Simulation summary

At the PET-OMat-S+D3(BJ) (machine-learned potential) level, AuS₂Br (C222₁, orthorhombic) shows a conventional cell volume (16 atoms) of 414.7 Å³ and a volume per atom of 25.92 Å³.

According to DFT-PBEsol, Ru₄RhAl₅ (P4/mmm, tetragonal) has a cell volume V of 131.6 Å³, a number of atoms in the cell of 10 and a volume per atom of 13.16 Å³.